When BaNi(SeO₃)₂ (C2/c) is calculated with r2SCAN+U, the phonon contribution to the entropy (T = 50 K) is 31 J/(mol K), the phonon contribution to the entropy (T = 100 K) is 86 J/(mol K), the phonon contribution to the entropy (T = 200 K) is 179 J/(mol K), the phonon contribution to the entropy (T = 298 K) is 250 J/(mol K), the phonon contribution to the entropy (T = 600 K) is 400 J/(mol K) and the phonon contribution to the entropy (T = 1000 K) is 521 J/(mol K).